Computed values

| formula | symmetry | functional | ⟨d⟩ from the Ge site to its 6 NNs [Å] |
|---|---|---|---|
| monoclinic GeSe3 | P21/m | r2SCAN+rVV10 | 2.815 |